Within r²SCAN, CaVRh2 in P4/mmm is found to have a convex hull distance ΔE$_{hull}$ of 48 meV atom⁻¹, an atomisation energy per atom of 4.78 eV/atom, a DOS at the Fermi level of 0.43 per eV per atom, a band-structure Sommerfeld coefficient γ$_{band}$ of 4.04 mJ/(mol K²) and a mass per unit volume of 7.44 g/cm3.
Within PBEsol, L12 TiIr3 in Pm-3m is found to have a direction-averaged CLTE at room temperature of 6.511 10⁻⁶/K, a heat-capacity-weighted average of the mode Grüneisen parameters at room temperature of 2.268, a heat capacity C$_p$ at room temperature of 97.32 J/(mol K) and an entropy at 298.15 K of 130.36 J/(mol K).
Ba3Sr9Al4O16F4 in P422 was studied in r²SCAN, where its 50 K vibrational entropy equals 65 J/(mol K), its 100 K vibrational entropy equals 245 J/(mol K), its 200 K vibrational entropy equals 598 J/(mol K), its 298 K vibrational entropy equals 871 J/(mol K), its 600 K vibrational entropy equals 1433 J/(mol K) and its 1000 K vibrational entropy equals 1876 J/(mol K).
The (100) surface plane of Bi1 La2 Rh2 in P4/mbm (3.8 Å film) was studied in PBEsol+DMFT, where its Sommerfeld constant equals 5.935 mJ/(mol K²).
Within r2SCAN, harmonic, at constant volume, L12 TaRh3 in Pm-3m is found to have a constant-volume heat capacity at 298 K (r2SCAN, harmonic approximation) of 94.4 J/(mol K).
Fe1 Nb1 Si2 Y2 in P-4m2 was studied in r²SCAN, where its convex hull distance ΔE$_{hull}$ equals 76 meV atom⁻¹, its atomisation energy per atom equals 5.38 eV/atom, its DOS at the Fermi level equals 0.60 per eV per atom, its band-structure Sommerfeld coefficient γ$_{band}$ equals 8.52 mJ/(mol K²) and its mass per unit volume equals 5.38 g/cm3.
Within r2SCAN+rVV10, RbHoS2 in R-3m is found to have a 50 K vibrational entropy of 18.4 J/(mol K), a 100 K vibrational entropy of 52.0 J/(mol K), a 200 K vibrational entropy of 106.0 J/(mol K), a 298 K vibrational entropy of 142.4 J/(mol K), a 600 K vibrational entropy of 209.6 J/(mol K) and a 1000 K vibrational entropy of 260.4 J/(mol K).
Within r²SCAN, Mo1 Ru5 in Cm is found to have a convex hull distance ΔE$_{hull}$ of 29 meV atom⁻¹, an atomisation energy per atom of 6.20 eV/atom, a DOS at the Fermi level of 0.81 per eV per atom, a band-structure Sommerfeld coefficient γ$_{band}$ of 11.52 mJ/(mol K²) and a mass per unit volume of 12.04 g/cm3.
Within r²SCAN, Ca1 Pd1 Pt2 Si2 in P-3m1 is found to have a convex hull distance ΔE$_{hull}$ of 39 meV atom⁻¹, an atomisation energy per atom of 5.39 eV/atom, a DOS at the Fermi level of 0.34 per eV per atom, a band-structure Sommerfeld coefficient γ$_{band}$ of 4.80 mJ/(mol K²), a mass per unit volume of 9.42 g/cm3 and a formation energy with SOC of -0.897 eV/atom.
Within r²SCAN, HfCoRh4Zn2 in P4/mmm is found to have a convex hull distance ΔE$_{hull}$ of 48 meV atom⁻¹, an atomisation energy per atom of 5.03 eV/atom, a DOS at the Fermi level of 0.63 per eV per atom, a band-structure Sommerfeld coefficient γ$_{band}$ of 11.84 mJ/(mol K²), a mass per unit volume of 11.46 g/cm3 and a formation energy with SOC of -0.557 eV/atom.
Within PBEsol+DMFT, Co3 Ni1 in P6$_3$/mmc is found to have a Sommerfeld constant of 83.72 mJ/(mol K²).
Ca12MgCu6 in Im-3 was studied in r²SCAN, where its convex hull distance ΔE$_{hull}$ equals 38 meV atom⁻¹, its atomisation energy per atom equals 2.69 eV/atom, its DOS at the Fermi level equals 0.68 per eV per atom, its band-structure Sommerfeld coefficient γ$_{band}$ equals 30.6 mJ/(mol K²) and its mass per unit volume equals 2.61 g/cm3.
HfRuPtZn in F-43m was studied in r²SCAN, where its convex hull distance ΔE$_{hull}$ equals 0.0 meV atom⁻¹, its atomisation energy per atom equals 5.71 eV/atom, its DOS at the Fermi level equals 0.08 per eV per atom, its band-structure Sommerfeld coefficient γ$_{band}$ equals 0.76 mJ/(mol K²), its mass per unit volume equals 14.47 g/cm3 and its formation energy with SOC equals -0.753 eV/atom.
Within r²SCAN, ZnTa2O6 in P42/mnm is found to have a heat capacity C$_v$ at 50 K of 30.6 J/(mol K), a heat capacity C$_v$ at 100 K of 73.8 J/(mol K), a heat capacity C$_v$ at 200 K of 137.7 J/(mol K), a heat capacity C$_v$ at 298 K of 171.9 J/(mol K), a heat capacity C$_v$ at 600 K of 207.9 J/(mol K) and a heat capacity C$_v$ at 1000 K of 217.8 J/(mol K).
Ni8BeGe3 in Pm (element: Be) was studied in a learned potential, harmonic, at constant volume, without any electrons' part, on a structure that the potential relaxed and DFT didn't, where its harmonic vibrational heat capacity at T = 298 K using a machine-learning force field (MLFF) equals 272 J/(mol K).
B2 Fe5 Sc2 Sn1 in P4/mbm was studied in r²SCAN, where its convex hull distance ΔE$_{hull}$ equals 226 meV atom⁻¹, its atomisation energy per atom equals 4.89 eV/atom, its DOS at the Fermi level equals 0.65 per eV per atom, its band-structure Sommerfeld coefficient γ$_{band}$ equals 15.3 mJ/(mol K²), its mass per unit volume equals 6.57 g/cm3 and its formation energy with SOC equals -0.184 eV/atom.
Within r²SCAN, In1 N2 Sc3 in P6$_3$/mmc is found to have a heat capacity C$_v$ at 50 K of 18.6 J/(mol K), a heat capacity C$_v$ at 100 K of 52.2 J/(mol K), a heat capacity C$_v$ at 200 K of 100.8 J/(mol K), a heat capacity C$_v$ at 298 K of 123.0 J/(mol K), a heat capacity C$_v$ at 600 K of 142.2 J/(mol K) and a heat capacity C$_v$ at 1000 K of 147.0 J/(mol K).
Within r²SCAN, Ba8PtGa2 in C2/m is found to have a convex hull distance ΔE$_{hull}$ of 62 meV atom⁻¹, an atomisation energy per atom of 2.85 eV/atom, a DOS at the Fermi level of 0.58 per eV per atom, a band-structure Sommerfeld coefficient γ$_{band}$ of 15.0 mJ/(mol K²), a mass per unit volume of 5.17 g/cm3 and a formation energy with SOC of -0.321 eV/atom.
Within r2SCAN+rVV10, a-Al$_{0.5}$Ba$_{0.24}$Hf$_{0.18}$La$_{0.08}$O$_{1.033}$N$_{0.291}$ (remark: a learned potential made the glass) is found to have a phonon entropy at room temperature of 2.44 k_B per atom and a zero-point energy (ZPE) of 72.5 meV atom⁻¹.
Within r²SCAN, Ag3 Zn2 in Fdd2 is found to have a convex hull distance ΔE$_{hull}$ of 22 meV atom⁻¹, an atomisation energy per atom of 2.33 eV/atom, a DOS at the Fermi level of 0.21 per eV per atom, a band-structure Sommerfeld coefficient γ$_{band}$ of 2.50 mJ/(mol K²) and a mass per unit volume of 9.43 g/cm3.
Within r2SCAN+rVV10, Fr3 P2 in C2/c is found to have a convex hull distance ΔE$_{hull}$ of 5 meV atom⁻¹, a DOS at the Fermi level of 0.46 per eV per atom, a band-structure Sommerfeld coefficient γ$_{band}$ of 5.45 mJ/(mol K²), a mass per unit volume of 6.11 g/cm3 and a formation energy with SOC of -0.444 eV/atom.
Au2 Cu1 Ga1 Sc4 in R-3m was studied in r²SCAN, where its convex hull distance ΔE$_{hull}$ equals 36 meV atom⁻¹, its atomisation energy per atom equals 4.37 eV/atom, its DOS at the Fermi level equals 0.59 per eV per atom, its band-structure Sommerfeld coefficient γ$_{band}$ equals 11.12 mJ/(mol K²), its mass per unit volume equals 7.85 g/cm3 and its formation energy with SOC equals -0.681 eV/atom.
Cu1 Pt2 Se4 in Fd-3m was studied in r²SCAN, where its convex hull distance ΔE$_{hull}$ equals 45 meV atom⁻¹, its atomisation energy per atom equals 3.98 eV/atom, its DOS at the Fermi level equals 0.58 per eV per atom, its band-structure Sommerfeld coefficient γ$_{band}$ equals 9.59 mJ/(mol K²), its mass per unit volume equals 8.88 g/cm3 and its formation energy with SOC equals -0.343 eV/atom.
Within PBEsol+DMFT, TaNbAsP in Imm2 is found to have a Sommerfeld constant of 0.984 mJ/(mol K²).